{"formula": "AgAl3", "sg": "I4/mmm, No. 139", "xc": "r²SCAN", "volume per atom [Å³/atom]": 16.5}
{"formula": "tetragonal LuLF", "xc": "r²SCAN", "average LTC at 300 K excluding isotope scattering, from r2SCAN Boltzmann transport calculations [W/m-K]": 5.34, "4ph scattering rate Γ_4ph normalised by the total rate for heat-carrying modes at 300 K (BTE with r2SCAN force constants) [%]": 6}
{"formula": "CaMgCd", "sg": "P4/nmm, No. 129", "case": "wavelength: 1000, thickness: 10", "xc": "PBEsol, for the best-conducting or the mean polarisation", "energy ħω_pl of the lowest plasma resonance (highest-conductivity or mean polarisation) [eV]": 8.47}
{"formula": "In3GaAl2N6", "sg": "P3m1", "case": "+2.4% biaxial strain in the (11-20) plane", "xc": "vdW-DF-C09", "effective mass of electrons [m_0]": 0.09}
{"formula": "NiCuAl3", "sg": "P3m1, No. 156", "xc": "EAM (force field)", "lowest optical phonon frequency at Γ (imaginary shown as negative) [1/cm]": 108.5}
{"formula": "silicon mononitride (SiN)", "sg": "Pbca, No. 61", "case": "Al replacing Si (Al_Si)", "xc": "the study of a defect (r²SCAN, against HSE06's band edges)", "defect formation enthalpy at mid-gap E_F under the growth conditions most favourable to the defect [eV]": 0.44}
{"formula": "LiTl2AgTe2", "sg": "P-4m2, No. 115", "case": "gap: HSE06, wavelength: 589, thickness: 500", "xc": "r²SCAN+rVV10", "calculated Kane energy E_P of the lowest direct interband transition [eV]": 0.39}
{"formula": "W2IrPt", "sg": "Pmm2, No. 25", "xc": "GGA-PBEsol", "lowest optical phonon frequency at Γ (imaginary shown as negative) [1/cm]": 105.2, "EPC constant λ": 0.282, "electron mean free path λ (300 K) [nm]": 9.481}